DFT results

| Crystal | Space group | Theory | Energy separation between the two highest valence bands [eV] |
|---|---|---|---|
| BaCa2WN4 | Pbca, orthorhombic | r2SCAN meta-GGA | 0.00 |
| SrTaSbO6 | P-31c, trigonal | r2SCAN meta-GGA | 0.00 |
| K3LaP2S8 | P21/c, monoclinic | r²SCAN+rVV10 | 0.00 |
| BaMgNiH4 | P213, cubic | r2SCAN meta-GGA | 0.00 |
| Ba2NdPaAs4 | P2/m, monoclinic | r²SCAN+rVV10 | 0.22 |
| KGaH2 | Cmcm, orthorhombic | r2SCAN meta-GGA | 1.56 |
| NaPb2LaCl8 | P2/m, monoclinic | r²SCAN+rVV10 | 0.12 |
| KCuMgS2 | P2/c, monoclinic | r2SCAN meta-GGA | 0.04 |
| Zr(SeO4)2 | Pnma | r2SCAN meta-GGA | 0.00 |
| spinel ZnRh2O4 | - | r2SCAN meta-GGA | 0.00 |
| C17H17ClN2O | P-1, triclinic | r²SCAN+rVV10 | 0.00 |
| Ba2PdUS6 | C2/m, monoclinic | r²SCAN+rVV10 | 0.00 |
| Be2Sn2As3P | C2 | r2SCAN meta-GGA | 0.01 |
| MgSb2Se4 | Cmc21, orthorhombic | r²SCAN+rVV10 | 0.11 |
| C6H12PN3 | R3m, rhombohedral | r²SCAN+rVV10 | 0.00 |
| SrYGa | Pnma, orthorhombic | r2SCAN meta-GGA | 0.14 |